DFT results

We ran r²SCAN on Pd<sub>2</sub>InGa<sub>2</sub> (space group #164) and found that its states at the Fermi level is 0.28 per eV per atom.

We ran r²SCAN on Sc<sub>4</sub>Cu<sub>2</sub>GaAl (space group #166) and found that its electrons per atom (filled shells, Ga 4p) is 2.9, its band centre from the Fermi level (filled shells, Ga 4p) is -2.06 eV, its electrons per atom (filled shells, Al 3p) is 2.9 and its band centre from the Fermi level (filled shells, Al 3p) is -2.21 eV.

We ran SCAN+rVV10 on As<sub>2</sub>Te<sub>5</sub> (space group #43) and found that its formation energy is 0.1 eV per atom.

When the (010) CaYCuSe<sub>3</sub> surface (space group #63) (outermost layer Ca, subsurface 2 Se) is calculated with r²SCAN, the surface energy is 0.5 J/m².

We ran r²SCAN+U on NiMn<sub>2</sub>Ti<sub>3</sub>(PO<sub>4</sub>)<sub>6</sub> (space group #146) and found that its electron density of states mass is 14 m_e, its effective density of conduction states at 300 K is 1.2e+21 per cm³, its distance to the next conduction band of its spin is 0.10 eV, its distance to the conduction bottom of the other spin is 0.00 eV, its hole mass is 11 m_e and its hole density of states mass is 8.4 m_e.

When β-MgCl2 (space group P-3m1) is calculated with r²SCAN+rVV10, the calculated band gap is 6.3 eV. In the lab, MgCl2 (R-3m) shows a band gap of 9.2 eV.

When Mg2AgSn (space group P4/mmm) is calculated with r²SCAN, the states at the Fermi level per eV per atom of its element (Ag 4d) is 0.028, the states at the Fermi level per eV per atom of its element (Sn 5s) is 0.089 and the states at the Fermi level per eV per atom of its element (Sn 5p) is 0.45.

When lizardite Mg<sub>3</sub>Si<sub>2</sub>O<sub>5</sub>(OH)<sub>4</sub> (space group #185) is calculated with r²SCAN+rVV10, the electron density of states mass is 0.52 m_e, the effective density of conduction states at 300 K is 9.3e+18 per cm³, the distance to the next conduction band is 0.39 eV, the hole mass is 4.2 m_e, the hole density of states mass is 10 m_e and the effective density of valence states at 300 K is 7.9e+20 per cm³.

When Sc<sub>5</sub>Mg (space group #8) is calculated with r²SCAN, the elastic constant (C46) is 0.5 GPa.

When a pair made of Sc replacing Zr and Ge replacing Zr in monoclinic ZrO<sub>2</sub> is calculated with HSE06, the binding energy (positive if they attract) (Fermi level at mid-gap) is 0.10 eV, the binding energy (positive if they attract) (Fermi level at the conduction band's bottom) is -0.19 eV and the binding energy (positive if they attract) (between neutral defects) is 0.47 eV.

When O on F's site in CaAlSiO4F (space group C2/c) is calculated with HSE06 (remark: further charges may be stable), the transition level above valence band (0/-1) is 1.78 eV and the transition level below conduction band (0/-1) is 5.49 eV.

We ran rVV10 on Mn<sub>3</sub>PtN antiperovskite (remark: not the ground state) and found that its net magnetic moment is 1.9 μB per atom.

We ran r²SCAN+rVV10 on K<sub>3</sub>TaBr<sub>8</sub> (space group #186) and found that its field gradient Vzz (K) is -2.03 ×10²¹ V/m², its field gradient's asymmetry (K) is 0.09, its quadrupole coupling size (K) is 2.96 MHz, its highest NQR line (K) is 1.48 MHz, its field gradient Vzz (Ta) is -0.82 ×10²¹ V/m² and its field gradient's asymmetry (Ta) is 0.00.

When Co<sub>3</sub>CuSn<sub>4</sub> (space group #156) is calculated with optB86b-vdW, the net magnetic moment is 0.4 μB per atom.

We ran PBEsol+DMFT at 600 K with U = 4.4 eV on bilayer ruthenate Ca<sub>3</sub>Ru<sub>2</sub>O<sub>7</sub> (u: 4.4, double counting: following, bands: pbesol, kelvin: 600) and found that its magnetic ions' share of the states at the poorer edge of the gap by DMFT, taken as 0 if there is no gap or a wide band sets it is 0.00 %.

We ran GGA-PBEsol on 33R-SiC (space group #160) ((10-10) in-plane biaxial strain of -2.4%) and found that its hole mass (harmonic mean over directions) is 0.597 m_e, its energy relative to the unstrained cell is 21.32 meV/atom and its mean in-plane stress, positive in tension is -14.15 GPa. Experimentally, SiC (6H, P63mc) has a hole mass of 1 m_e (p-type, Hall measurements).